{"compound": "Sc4Mg3Zn", "space_group": "P4/mmm", "method": "DFT-r2SCAN", "unit cell volume [Å³]": 176.2, "number of atoms in the cell": 8}
{"compound": "RhNiAl2", "space_group": "Cm, no. 8", "method": "DFT-PBEsol", "unit cell volume [Å³]": 102.4, "number of formula units Z": 2}
{"compound": "ScInAl4N6", "space_group": "Cm, no. 8", "method": "PET-OMAD-S (machine-learned potential)", "unit cell volume (24 atoms) [Å³]": 284.6, "volume per atom [Å³]": 11.86}
{"compound": "GaAlSb2", "space_group": "P3m1", "method": "PET-MAD-S 1.6 (machine-learned potential)", "unit cell volume [Å³]": 233.8, "number of formula units Z": 2}
{"compound": "Sc6PtAl5", "space_group": "Cmmm, no. 65", "method": "DFT-r2SCAN", "unit cell volume (24 atoms) [Å³]": 455.3, "volume per atom [Å³]": 18.97}
{"compound": "LaPt5Ga2", "space_group": "Immm, no. 71", "method": "DFT-r2SCAN", "unit cell volume (16 atoms) [Å³]": 283.2}
{"compound": "AgHgTaSe4", "space_group": "I-4, no. 82", "method": "DFT-HSE06", "unit cell volume [Å³]": 422.9, "number of formula units Z": 2}
{"compound": "ZnSnN2", "space_group": "P-6m2", "method": "vdW-DF-cx", "unit cell volume (4 atoms) [Å³]": 59.06}
{"compound": "D019 Ti3Ga", "space_group": "P63/mmc", "method": "PET-OMAD-S (machine-learned potential)", "unit cell volume (8 atoms) [Å³]": 125.7}
{"compound": "ZrFePdSi2", "space_group": "I-4m2, no. 119", "method": "DFT-PBE", "unit cell volume (10 atoms) [Å³]": 148.5}
{"compound": "4H-Ag", "space_group": "P63/mmc, no. 194", "method": "rev-vdW-DF2", "unit cell volume [Å³]": 70.09, "number of atoms in the cell": 4}
{"compound": "NiCoSe2", "space_group": "Pmma, no. 51", "method": "DFT-r2SCAN", "unit cell volume [Å³]": 127.4, "number of atoms in the cell": 8}
{"compound": "NbSe2", "space_group": "P63/mmc, no. 194", "method": "rev-vdW-DF2", "unit cell volume [Å³]": 258.3, "number of atoms in the cell": 12}
{"compound": "Li2AlBSe4", "space_group": "I-4", "method": "AM05", "unit cell volume (16 atoms) [Å³]": 335.2, "volume per atom [Å³]": 20.95}
{"compound": "GdAlO3 perovskite", "space_group": "Pnma", "method": "DFT-r2SCAN", "unit cell volume (20 atoms) [Å³]": 207.2, "volume per atom [Å³]": 10.36}
{"compound": "heazlewoodite (Ni3S2)", "method": "DFT-PBE", "unit cell volume (hexagonal axes, 15 atoms) [Å³]": 202.6}
{"compound": "Rb4NaH5", "space_group": "R-3m, no. 166", "method": "SevenNet-0 (machine-learned potential)", "unit cell volume (hexagonal axes) [Å³]": 752.3, "number of atoms in the cell": 30, "volume per atom [Å³]": 25.08}
{"compound": "CoRhPt4Al6", "space_group": "I4/mmm, no. 139", "method": "PET-OMat-S (machine-learned potential)", "unit cell volume (Z = 2) [Å³]": 339.8}
{"compound": "RbLi4Ti16Ga14Al4", "space_group": "P4/mmm, no. 123", "method": "r2SCAN+rVV10", "unit cell volume [Å³]": 662.2, "number of formula units Z": 1}
{"compound": "Zr8Sn4CN3", "space_group": "P-3m1, no. 164", "method": "DFT-r2SCAN", "unit cell volume [Å³]": 280.0, "number of atoms in the cell": 16, "volume per atom [Å³]": 17.50}
{"compound": "Y3FeC", "space_group": "Cmcm, no. 63", "method": "DFT-PBE", "unit cell volume (Z = 4) [Å³]": 426.6, "volume per atom [Å³]": 21.33}
{"compound": "α-MnSe", "method": "TPSS", "remark": "not the ground state", "unit cell volume [Å³]": 156.7, "number of atoms in the cell": 8}
{"compound": "ZnCdGaNO2", "space_group": "P21, no. 4", "method": "DFT-HSE06", "unit cell volume (Z = 2) [Å³]": 156.9}
{"compound": "Y2Bi2Th3O12", "space_group": "I4/mmm, no. 139", "method": "r2SCAN+rVV10", "unit cell volume (38 atoms) [Å³]": 571.1}
{"compound": "ZrGe", "space_group": "C2/c, no. 15", "method": "PET-OMAD-S (machine-learned potential)", "unit cell volume [Å³]": 146.6, "number of formula units Z": 4}
{"compound": "K2CAs2", "space_group": "C2/m, no. 12", "method": "DFT-r2SCAN", "unit cell volume [Å³]": 313.8, "number of formula units Z": 2}
{"compound": "Sc3Hf2ZrIr6", "space_group": "C2/m, no. 12", "method": "DFT-r2SCAN", "unit cell volume [Å³]": 409.6, "number of formula units Z": 2}
{"compound": "CuScHf3Ge4Se12", "space_group": "R3m, no. 160", "method": "r2SCAN+D4", "unit cell volume (hexagonal axes, Z = 3) [Å³]": 1545}
{"compound": "PbAl2S3", "space_group": "P-3m1", "method": "DFT-r2SCAN", "unit cell volume (12 atoms) [Å³]": 279.4}
{"compound": "CaCu5-type LaCu5", "method": "MACE-MPA-0 (machine-learned potential)", "unit cell volume [Å³]": 96.98, "number of formula units Z": 1}
{"compound": "GaAl4P5", "space_group": "I-4", "method": "DFT-PBE", "unit cell volume [Å³]": 417.3, "number of formula units Z": 2}
{"compound": "LaPtSi", "space_group": "I41md", "method": "DFT-r2SCAN", "unit cell volume [Å³]": 266.6, "number of atoms in the cell": 12}